r2SCAN+U run on calcium magnesium chromium oxide CaMg30CrO32 [P4/mmm] finished: hull distance = 35 meV/atom, density = 3.64 g/cm³
r2SCAN+rVV10 run on Sr2CaBi2 [Ibam] finished: electron density-of-states effective mass = 0.16 m_e, CB effective density of states at 300 K = 1.5e+18 per cm³, ΔE to next CB = 0.48 eV, hole effective mass = 0.62 m_e, DOS effective mass m*_DOS (holes) = 1.7 m_e, VB effective density of states at 300 K = 5.7e+19 per cm³
CAM-B3LYP run on Na2Ga2GeS6 [Fdd2], single point on the r2SCAN geometry finished: theoretical energy gap = 6.58 eV; vs measured: band gap 3.29 eV (orthorhombic)
r2SCAN run on niobium chromium gallium carbide NbCrGaC [P-6m2] finished: E_f = -0.33 eV per atom
r2SCAN with spin–orbit coupling run on lithium holmium germanide LiHoGe [P-62m] (remark: The undoped crystal's own electrons and holes change the coefficient by 10 μV/K or more up to 10²⁰ per cm³ at 300 K, up to 10²⁰ at 600 K and up to 10²¹ at 900 K, and the second set's often at heavier doping and lower temperature too. Those values, of which some even have their sign reversed, hang on the overlap, and on giving electrons and holes the same relaxation time. r2SCAN can close a real gap. In the DFT code and without spin-orbit coupling, HSE06 gives these bands no gap) finished: undoped electrical conductivity over relaxation time along the a axis at 300 K = 6.3 ×10¹⁸ per Ω m s, undoped electrical conductivity over relaxation time along the a axis at 600 K = 8.2 ×10¹⁸ per Ω m s, undoped electrical conductivity over relaxation time along the a axis at 900 K = 10 ×10¹⁸ per Ω m s, undoped electrical conductivity over relaxation time along the c axis at 300 K = 26 ×10¹⁸ per Ω m s, undoped electrical conductivity over relaxation time along the c axis at 600 K = 38 ×10¹⁸ per Ω m s, undoped electrical conductivity over relaxation time along the c axis at 900 K = 50 ×10¹⁸ per Ω m s
r2SCAN+rVV10 run on calcium bismuth telluride Ca3BiTe [Cmce] finished: band gap pressure coefficient = -19.4 meV/GPa, theoretical dE_g/d ln V = 0.69 eV, theoretical volume deformation potential of the minimum direct band gap = 0.19 eV, incompressibility K = 35.5 GPa
r2SCANh, of the electrons alone, at long wavelengths run on Sb2SiO5 [Cmc21] finished: Δn = 0.127, refr. index = 2.011
PET-MAD-S 1.6 (machine-learned potential) run on Cd4HgS4Se [R3m] finished: lowest zone-center optical phonon frequency (negative if imaginary) = 19.60 cm⁻¹, mean κ_lat (T = 300 K) = 1.213 W/m-K, phonon thermal conductivity perpendicular to the c-axis at 300 K = 1.599 W/m-K, mean phonon thermal conductivity κph at 300 K, excluding phonon-isotope scattering = 1.238 W/m-K
r2SCAN+rVV10 run on barium manganese telluride Ba2MnTe3 [Cmcm] finished: hull distance = 57 meV/atom, E_coh = 4.13 eV per atom, density = 5.15 g/cm³, E_form (SOC) = -1.553 eV per atom
r2SCAN with HSE06 band edges run on CeHf3O8 [P-1], Hf vacancy, site 2i at 0.23 0.71 0.99 (remark: further charges may be stable) finished: ZPL position for electron capture by a center of charge -1 = 2.14 eV, reorganization energy for electron capture by the q = -1 defect = 1.37 eV, free-to-bound emission peak (radiative electron capture, initial q = -1) = 0.76 eV, full width at half maximum of the emission band at 300 K for electron capture at charge -1 = 0.73 eV
r2SCAN run on witherite (BaCO3), gap: HSE06, wavelength: 589, thickness: 500 finished: theoretical EP at the smallest direct gap = 0.00 eV
r2SCAN+U run on LiFe2AlRh2O8(001) surface [P43212] finished: specific surface energy = 1.60 J/m2
HSE06+BSE run on NiZnC4N4 [P42/mcm], external pressure of 9 GPa finished: lowest dipole-allowed exciton energy = 3.059 eV
r2SCAN run on barium gallium nitride Ba3GaN3 [P63/m] (remark: with most of the surface rearranged) finished: area-weighted mean surface energy from the Wulff construction = 0.51 J/m2, Wulff area fraction of the main facet family = 55 %, ECS flatness = 1.39, equilibrium crystal shape (ECS) elongation = 1, ECS sphericity = 0.93, nanoparticle formation energy (size 5 nm) = -0.599 eV per atom
rVV10 run on C8O4Te2 [Pnnm], (001) in-plane biaxial strain of +1% finished: lowest zone-center optical phonon frequency (negative if imaginary) = 21.10 cm⁻¹
r2SCAN+U run on Tl2Mn(H2P2O7)2·2H2O [P-1] finished: absolute value of the spin moment μS at the Mn site (SOC included) = 4.28 Bohr magnetons, net spin magnetic moment including spin–orbit interaction = 5.00 μB per formula unit
r2SCAN shifted to the HSE06 gap run on AlP2O6F [C2/c] finished: long-wavelength index of refraction = 1.52, high-frequency dielectric constant ε∞ = 2.32, RI at 589 nm = 1.53, double refraction at long wavelengths = 0.033, optical birefringence at 589 nm = 0.035, Vd = 92
PBEsol run on Ti3RuCoCu intermetallic [P4mm] finished: DOS near EF (about ±0.4 eV) = 0.924 states/eV per atom
PBEsol run on VGeP [P4/nmm] finished: lowest zone-center optical phonon frequency (negative if imaginary) = 114.5 cm⁻¹
r2SCAN+rVV10 with HSE06 band edges run on lanthanum copper gallium selenide La2CuGaSe5 [Cmc21], nitrogen on the selenium site (N_Se), 4a (0, 0.29, 0.03) finished: full width at half maximum of the emission band at 300 K for electron capture at charge 0 = 0.35 eV
r2SCAN+U run on ZnCr(BO3)2 [R-3] finished: electric field gradient Vzz at Zn = -2.02 ×10²¹ V/m², EFG asymmetry parameter η at the Zn site = 0.00, Zn quadrupolar coupling constant CQ (absolute value) = 5.97 MHz, frequency of the uppermost Zn NQR line = 1.79 MHz, electric field gradient Vzz at Cr = 8.16 ×10²¹ V/m², EFG asymmetry parameter η at the Cr site = 0.00
r2SCAN run on Sc4Ag3In intermetallic [R-3m] (remark: metallic, and in good metals electrons carry most of the heat) finished: ratio of bulk to shear moduli (K/G) = 2.61, longitudinal acoustic velocity = 4.53 km s⁻¹, transverse speed of sound = 2.28 km s⁻¹, average sound speed v_avg = 2.56 km s⁻¹, Debye temperature θD = 278 K, κ_min = 0.67 W/m-K
r2SCAN run on Rb2Pa(IO3)6 [R-3] finished: absolute value of the spin moment μS at the Pa site (SOC included) = 0.73 Bohr magnetons, net spin magnetic moment including spin–orbit interaction = 0.92 μB per formula unit
SevenNet-0 (machine-learned potential) run on TaNb2Si2C5 [P3m1] finished: bulk modulus = 218 GPa